DFT results

formula; symmetry; method; result
ZrIr3B; Pm-3m; DFT-r2SCAN; "volume of the unit cell 71.45 Å³; number of atoms in the cell 5; volume per atom 14.29 Å³"
ThAl4Si2; Cmmm; r2SCAN+rVV10; volume of the unit cell (Z = 2) 248.2 Å³
FeScO2Cl2; Pmm2; r2SCAN+U+rVV10; "volume of the unit cell 104.5 Å³; number of atoms in the cell 6"
Cs4FeSe4; P42/nmc; r2SCAN+rVV10; "volume of the unit cell 708.7 Å³; number of atoms in the cell 18"
BeHgZn2Te4; C2; PBE+D3(BJ); "volume of the unit cell 923.6 Å³; number of formula units Z 4; volume per atom 28.86 Å³"
Co2PtNiAl2; P4mm; DFT-PBEsol; "volume of the unit cell 71.06 Å³; number of formula units Z 1; volume per atom 11.84 Å³"
LaNi2Sn2; I4/mmm; DFT (LDA); "volume of the unit cell 197.3 Å³; number of formula units Z 2; volume per atom 19.73 Å³"
CdMnTe2; Cmmm; CHGNet 0.3.0 (machine-learned potential); volume of the unit cell (8 atoms) 216.7 Å³
BaCaNb2O6; P4/mmm; DFT-PBEsol; "volume of the unit cell 130.5 Å³; number of formula units Z 1"
BaCaLa2Au; P4/mmm; mBEEF; "volume of the unit cell 211.4 Å³; number of formula units Z 1"
lithium orthothiophosphate (Li3PS4); I-42m; r2SCAN+D3(BJ); volume of the unit cell (16 atoms) 303.9 Å³
Ir2Pd2SbAs; P4mm; DFT-r2SCAN; "volume of the unit cell 101.9 Å³; number of atoms in the cell 6"
rhombohedral perovskite LAO; -; MACE-MPA-0 (machine-learned potential); "volume of the unit cell (hexagonal axes, 30 atoms) 335.3 Å³; volume per atom 11.18 Å³"
TiPdAu; I4mm; DFT-HSE06; volume of the unit cell (Z = 2) 95.16 Å³
CaFeOSe; P21; DFT-r2SCAN; "volume of the unit cell 151.2 Å³; number of atoms in the cell 8"
BaRh2Sb; R-3m; r2SCAN+rVV10+SOC; volume of the unit cell (hexagonal axes, 12 atoms) 291.5 Å³
Cs3Ga6IrS12; R3; DFT-r2SCAN; "volume of the unit cell (hexagonal axes) 2241 Å³; number of formula units Z 3; volume per atom 33.96 Å³"
Sc2ZrPd; P4/mmm; DFT-PBEsol; "volume of the unit cell (Z = 1) 79.70 Å³; volume per atom 19.93 Å³"
Ba3Cu2Ga; Cmcm; DFT-r2SCAN; volume of the unit cell (Z = 4) 787.7 Å³
Fe5Ni2Pt; I4/mmm; DFT-r2SCAN; volume of the unit cell (16 atoms) 194.6 Å³
RbPbInCl6; P-31c; r2SCAN+rVV10; "volume of the unit cell 585.9 Å³; number of formula units Z 2"
AlGa3N4; P3m1; GFN1-xTB (tight binding); "volume of the unit cell 102.5 Å³; number of formula units Z 1; volume per atom 12.81 Å³"
Sr2Ag9Ga8; R-3m; DFT-r2SCAN; "volume of the unit cell (hexagonal axes) 1090 Å³; number of formula units Z 3; volume per atom 19.13 Å³"
HfPtRhIn; F-43m; DFT-PBEsol; volume of the unit cell (Z = 4) 271.8 Å³